monoclinic ordered Zr₁.₅Ti₀.₅B (space group #8)
functional: HISS
conventional cell volume (12 atoms): 190.8 Å³

tetragonal TlInSe₂ (space group #140)
functional: BLYP
conventional cell volume (16 atoms): 533.6 Å³

orthorhombic BaSr₃O₃ (space group #44)
functional: SevenNet-l3i5 (machine-learned potential)
conventional cell volume: 791.5 Å³
number of formula units Z: 4
volume per atom: 28.27 Å³

rhombohedral Tl₃In₃SnBr₈ (space group #166)
functional: r2SCAN+rVV10
conventional cell volume (hexagonal axes, Z = 3): 1691 Å³

tetragonal Mn₆GePo₄ (space group #85)
functional: r2SCAN+rVV10
conventional cell volume: 576.2 Å³
number of formula units Z: 2

trigonal SrMg₅P₄ (space group #164)
functional: PET-OMat-S (machine-learned potential)
conventional cell volume (Z = 1): 215.1 Å³

trigonal AlBPSb (space group #156)
functional: PET-MAD-S 1.6 (machine-learned potential)
conventional cell volume (4 atoms): 78.07 Å³
volume per atom: 19.52 Å³

orthorhombic Cs₂Te (space group #62)
functional: SCAN+rVV10
conventional cell volume: 617.2 Å³
number of formula units Z: 4
volume per atom: 51.44 Å³

orthorhombic SnGeO₃ (space group #63)
functional: optB88-vdW
remark: doubtful: it relaxed to a cell whose proportions differ from the given one's by over 8%
conventional cell volume (20 atoms): 258.3 Å³

Zr6FeHg5 (space group Immm)
functional: DFT (r2SCAN)
conventional cell volume: 493.8 Å³
number of atoms in the cell: 24

trigonal AlB₂N₃ (space group #156)
functional: PBE+D3(BJ)
conventional cell volume (Z = 2): 122.5 Å³

rhombohedral LiBiSe₃ (space group #167)
functional: RPBE+D3
conventional cell volume (hexagonal axes, Z = 6): 753.5 Å³

tetragonal LaZnPO (space group #129)
functional: DFT-PBE
conventional cell volume: 146.5 Å³
number of formula units Z: 2
volume per atom: 18.31 Å³

tetragonal Cd₂OSe (space group #122)
functional: DFT-PBEsol
conventional cell volume: 338.5 Å³
number of formula units Z: 4
volume per atom: 21.15 Å³

cubic PaTc₃C (space group #221)
functional: DFT (r2SCAN)
conventional cell volume: 73.15 Å³
number of formula units Z: 1
volume per atom: 14.63 Å³

orthorhombic IrPb (space group #63)
functional: SOGGA
conventional cell volume: 163.8 Å³
number of atoms in the cell: 8